Computed values

Y$_8$As$_3$PTe$_4$ in R$\bar{3}$m / r2SCAN+rVV10 / N(E$_F$) with SOC 0.40 per eV per atom
MoSnO$_2$ in C2/m / r2SCAN+rVV10 / N(E$_F$) with SOC 0.15 per eV per atom
CuPd$_4$Mg$_2$Sb in R$\bar{3}$m / DFT-r2SCAN / N(E$_F$) with SOC 0.33 per eV per atom
Pt$_7$Ni$_4$Cr in P$\bar{1}$ / DFT-r2SCAN / N(E$_F$) with SOC 1.01 per eV per atom / atomization energy per atom with SOC 4.94 eV/atom
Sn$_2$Ni$_7$SiP$_2$ in I4/mmm / DFT-r2SCAN / N(E$_F$) with SOC 0.30 per eV per atom
Au$_5$CaGe$_2$ in Immm / DFT-r2SCAN / N(E$_F$) with SOC 0.30 per eV per atom
Ba2Pt3CuSi4 in P-4m2 / DFT-r2SCAN / N(E$_F$) with SOC 0.55 per eV per atom
AlAuV$_2$ in P4/mmm / DFT-r2SCAN / N(E$_F$) with SOC 0.38 per eV per atom
Zr18Co5Sn4 in Pm / DFT-r2SCAN / N(E$_F$) with SOC 0.97 per eV per atom
Ag3Bi in P63/mmc / DFT-r2SCAN / N(E$_F$) with SOC 0.28 per eV per atom
Ta4BC in P2/m / DFT-r2SCAN / N(E$_F$) with SOC 0.54 per eV per atom / atomization energy per atom with SOC 7.89 eV/atom
Nb9W in P21/m / DFT-r2SCAN / N(E$_F$) with SOC 1.26 per eV per atom / atomization energy per atom with SOC 6.48 eV/atom